DFT results

orthorhombic Si₂CN₄(100) on top of trigonal GeO₂(101̄1) by r2SCAN+rVV10 => ideal work of separation (W_sep) 2.33 J m-2, shortest distance across the interface 1.60 Å, dipole potential step across the interface 0.29 eV
cubic ScS(100) on top of delafossite PtCoO₂(011̄2) by r2SCAN+rVV10 => ideal work of separation (W_sep) 2.28 J m-2, shortest distance across the interface 1.98 Å, V_CPD -2.20 eV
Cmcm CsCuO(100) on P4/nmm NaMgAs(001) by r2SCAN+rVV10 => ideal work of separation (W_sep) 0.531 J m-2, shortest distance across the interface 2.32 Å, dipole potential step across the interface -0.554 eV
tetragonal SrS₂(100) on top of orthorhombic Cd₂GeAs₄(100) by r2SCAN+rVV10 => ideal work of separation (W_sep) 0.86 J m-2, shortest distance across the interface 2.77 Å, dipole potential step across the interface -0.66 eV
A15 W(100) on top of tetragonal Fe₂B(001) by r2SCAN+rVV10 => ideal work of separation (W_sep) 6.17 J m-2, shortest distance across the interface 2.18 Å, V_CPD -0.40 eV
hexagonal NbN(101̄1) on top of C49 HfGe₂(010) by r2SCAN+rVV10 => ideal work of separation (W_sep) 3.75 J m-2, shortest distance across the interface 2.32 Å, V_CPD -0.279 eV
Ir(111) on BaWO4(001) (scheelite structure) by r2SCAN+rVV10 (remark: this method failed a lab check: a work of adhesion's change between two substrates) => separation work 0.75 J m-2, work of adhesion (lesser of the work of separation and twice the metal surface energy) 0.75 J m-2, angle of contact 138 deg
cubic PbSe(100) on top of hexagonal MoTe₂(0001), coincidence cell 2 by r2SCAN+rVV10 => ideal work of separation (W_sep) 0.387 J m-2, shortest distance across the interface 3.77 Å, dipole potential step across the interface -0.0431 eV
Ba(110) bonded to Ta-terminated tungsten carbide-type TaN(101̄2) by r2SCAN+rVV10 (remark: this method failed its lab check) => separation work 1.94 J m-2, work of adhesion (lesser of the work of separation and twice the metal surface energy) 0.80 J m-2, angle of contact 0 deg
Fm-3m Ag(100) on P42/nmc ZrO2(001) by r2SCAN+rVV10 (remark: this method failed a lab check: work of separation) => ideal work of separation (W_sep) 0.64 J m-2
orthorhombic Ag₃Sn(001) on top of stannite-type Cu₂CdGeTe₄(001) by r2SCAN+rVV10 (remark: this method failed a lab check: work of separation) => ideal work of separation (W_sep) 0.73 J m-2
tetragonal CuGaTe₂(110) on top of trigonal SrMg₂N₂(101̄1) by r2SCAN+rVV10 => ideal work of separation (W_sep) 0.735 J m-2, shortest distance across the interface 1.88 Å, dipole potential step across the interface 2.18 eV
body-centered cubic Nb(111) on top of γ-KNO₃(112̄0) by r2SCAN+rVV10 (remark: this method failed a lab check: work of separation) => ideal work of separation (W_sep) 5.25 J m-2
Fm-3m ThGe(100) on Fm-3m HfN(100) by r2SCAN+rVV10 => ideal work of separation (W_sep) 1.70 J m-2, shortest distance across the interface 2.73 Å, V_CPD 1.72 eV
CuPd(110) bonded to Mo₂N(100) by r2SCAN+rVV10 => separation work 3.34 J m-2, work of adhesion (lesser of the work of separation and twice the metal surface energy) 3.34 J m-2, angle of contact 44 deg, interfacial spacing d 2.21 Å
GdFeO3-type SrRuO₃(101) on top of zinc-blende BN(100) by r2SCAN+rVV10 (remark: this method failed a lab check: work of separation) => ideal work of separation (W_sep) 3.70 J m-2